formula  space group  system  functional  remark  result
Bi3 In1 Te4  No. 139  (100) surface plane, t_film = 9.6 Å  r²SCAN  -  density of states within about 0.2 eV of the Fermi energy 0.435 states/eV per atom
As1 N1 Sr6  No. 12  -3% uniaxial deformation along [100]  PBEsol+D3(BJ)  -  density of states within about 0.2 eV of the Fermi energy 0.833 states/eV per atom
Ag1 As2 Co1 Pd2  No. 115  with the lattice vectors of RhCoPd2As2  r²SCAN+rVV10  -  density of states within about 0.2 eV of the Fermi energy 0.433 states/eV per atom; spin polarisation of the electronic states near the Fermi level 24.25 %; largest on-site spin moment 1.435 μB
Hf1 P2 Si2 Ta1  No. 99  -  PBEsol  -  density of states within about 0.2 eV of the Fermi energy 0.206 states/eV per atom; arithmetic mean of the Voigt and Reuss shear moduli 90.73 GPa; Young's modulus (Voigt–Reuss–Hill average) 230.2 GPa; elastic modulus C11 298.3 GPa; elastic modulus C12 94.03 GPa; elastic modulus C13 85.18 GPa
CuAsTe  P-3m1  -  HSE06  -  density of states within about 0.2 eV of the Fermi energy 0.253 states/eV per atom
Ge2 Pb1 Si1  No. 25  -  LDA  -  density of states within about 0.2 eV of the Fermi energy 0.073 states/eV per atom
As1 Ca1 Ge1 Ru2  No. 107  ε_biax = +1% in the (100) plane, all other strains zero  PBEsol  -  density of states within about 0.2 eV of the Fermi energy 0.551 states/eV per atom; strain-induced change in total energy 2.858 meV atom⁻¹; avg. in-plane stress (+ = tension) 2.534 GPa
Ag2 Al1 Ba2  No. 71  -  TM  -  density of states within about 0.2 eV of the Fermi energy 0.688 states/eV per atom
hcp gallium  No. 194  -  r²SCAN+D3(BJ)  -  density of states within about 0.2 eV of the Fermi energy 0.360 states/eV per atom; ⟨vF⟩ 17.61 10⁵ m/s; ΔE (vs. Pa-3 phase) -15.99 meV atom⁻¹
Mo2 Ta3 W3  No. 35  -  r²SCAN+SOC  -  density of states within about 0.2 eV of the Fermi energy 0.600 states/eV per atom
C2 Cr2 N3 Ti3  No. 160  -  PBEsol  -  density of states within about 0.2 eV of the Fermi energy 0.516 states/eV per atom; spin polarisation of the electronic states near the Fermi level 31.99 %; largest on-site spin moment 2.182 μB
Au1 Pt7 Sn1  No. 44  -  WC  -  density of states within about 0.2 eV of the Fermi energy 0.904 states/eV per atom
Mo  Im-3m  +1.6% biaxial strain in the (110) plane, other dimensions held  LDA  -  density of states within about 0.2 eV of the Fermi energy 0.608 states/eV per atom; ⟨vF⟩ 7.941 10⁵ m/s; strain-induced change in total energy 16.21 meV atom⁻¹; avg. in-plane stress (+ = tension) 10.10 GPa
Pd5 Sn1  No. 12  (010) plane strained biaxially by +3%  r²SCAN+SOC  -  density of states within about 0.2 eV of the Fermi energy 0.646 states/eV per atom
Pt3Ag2  P-3m1  -  LDA  -  density of states within about 0.2 eV of the Fermi energy 0.825 states/eV per atom
S2 Se2 V1 Zr1  No. 164  at 2 GPa  revTPSS  doubtful: the average over energy may be far from the value at the Fermi level itself, and can even change the other way  density of states within about 0.2 eV of the Fermi energy 0.335 states/eV per atom; spin polarisation of the electronic states near the Fermi level 56.33 %
Sn2SeTe  P4/mmm  on the lattice of Ge2SeTe  PBEsol  -  density of states within about 0.2 eV of the Fermi energy 0.167 states/eV per atom; ⟨vF⟩ 5.270 10⁵ m/s
Cu4 In2 La1  No. 139  -  r²SCAN  -  density of states within about 0.2 eV of the Fermi energy 0.344 states/eV per atom
S2 Te2 W1 Zr1  No. 156  at 4 GPa  r²SCAN+rVV10  -  density of states within about 0.2 eV of the Fermi energy 0.368 states/eV per atom
Mn2CoGe  F-43m  +1.5% uniaxial strain along [001]  PBEsol  doubtful  density of states within about 0.2 eV of the Fermi energy 0.822 states/eV per atom; ⟨vF⟩ 1.243 10⁵ m/s; spin polarisation of the electronic states near the Fermi level 96.90 %; largest on-site spin moment 2.640 μB; strain-induced change in total energy 0.813 meV atom⁻¹; stress along the uniaxial loading direction (positive for tension) 1.657 GPa
Hf4 O1  No. 221  -  TM  -  density of states within about 0.2 eV of the Fermi energy 0.689 states/eV per atom
Cs2NbI6  Fm-3m  +2.4% biaxial strain in the (110) plane, other dimensions held  LDA  doubtful: a missing or small moment may come from starting with too little spin, or none  density of states within about 0.2 eV of the Fermi energy 1.155 states/eV per atom
RuPtAgAl  F-43m  -  PBEsol  -  density of states within about 0.2 eV of the Fermi energy 0.948 states/eV per atom; ⟨vF⟩ 3.284 10⁵ m/s; arithmetic mean of the Voigt and Reuss shear moduli 55.72 GPa; Young's modulus (Voigt–Reuss–Hill average) 153.4 GPa; elastic modulus C11 240.2 GPa; elastic modulus C12 189.6 GPa
Rh1 Ru1  No. 59  -  AM05  -  density of states within about 0.2 eV of the Fermi energy 1.014 states/eV per atom; ⟨vF⟩ 4.989 10⁵ m/s
Zr2MnCu  P4/mmm  -  HSE06  -  density of states within about 0.2 eV of the Fermi energy 0.690 states/eV per atom; ⟨vF⟩ 4.261 10⁵ m/s
Ba2 O6 Sc1 Sr1  No. 225  at 6 GPa  OFR2  -  density of states within about 0.2 eV of the Fermi energy 1.384 states/eV per atom
Ag3 Ba2 Li1 Sn4  No. 115  -  PBEsol+D3(BJ)  -  density of states within about 0.2 eV of the Fermi energy 0.557 states/eV per atom
V2CSn MAX phase  -  -  HSE06  -  density of states within about 0.2 eV of the Fermi energy 0.442 states/eV per atom
Cd1 Mo1 Ti2  No. 123  with the lattice vectors of MgTi2Mo  LDA  -  density of states within about 0.2 eV of the Fermi energy 0.941 states/eV per atom; ⟨vF⟩ 3.075 10⁵ m/s
B3 In1 P4  No. 8  -  OFR2  -  density of states within about 0.2 eV of the Fermi energy 0.043 states/eV per atom
Co3 Ga2 Sr1  No. 191  -  r²SCAN+SOC  -  density of states within about 0.2 eV of the Fermi energy 0.501 states/eV per atom; largest on-site spin moment 1.250 μB; max. abs. orbital moment on a single atom 0.073 μB
Hg2 Mg1 S1 Se2  No. 164  -  r²SCAN  -  density of states within about 0.2 eV of the Fermi energy 0.356 states/eV per atom